Computed values

PBEsol gives Mo2W [P-3m1] an average volume per atom of 15.4 A^3/atom.
r2SCAN predicts that Al3Ni2Li [P-3m1] has a total magnetic moment per atom of 0.00 Bohr magnetons per atom.
r2SCAN+rVV10 predicts that TaInOF4 [C2] has a ρ_calc of 5.90 g cm⁻³ and a cohesion energy of 5.46 eV per atom.
Boltzmann equation in PET-MAD, on a structure that the potential relaxed and DFT didn't gives Bi2GeO5 [Cmc21] (temperature: 300) an orientationally averaged κ_ph at T = 300 K from the BTE with MLIP force constants of 1.55 W/(m·K), a lattice contribution to the thermal conductivity at 300 K, maximum over all directions (Boltzmann transport, machine-learnt potential) of 1.93 W/(m·K), a smallest eigenvalue of κ_lat (ML potential, phonon BTE, T = 300 K) of 1.28 W/(m·K), a κ_ph anisotropy ratio (max/min, 300 K, MLFF + BTE) of 1.50, an isotropic average of κ_l at 300 K in the absence of isotopic disorder (MLFF-based Boltzmann transport calculation) of 1.56 W/(m·K) and a mean ratio of phonon linewidth to phonon frequency at 300 K from the Boltzmann equation with MLIP force constants of 4.3 %.
r2SCAN predicts that ScKO2 [R-3m] has an average volume per atom of 13.7 A^3/atom.
r2SCAN+U predicts that Li7V2O4F7 [C2] has a ρ_calc of 3.01 g cm⁻³ and a ΔE vs. competing phases of 84 meV per atom.
r2SCAN+D4 gives PCl4Br [Cm] a ΔE vs. competing phases of 127 meV per atom.
PBE predicts that Li3Cu [Pm-3m] (remark: doubtful: it includes the strain energy of another functional's geometry) has a mixing energy relative to Li and Cu in the Fm-3m structure of 32.27 meV per atom.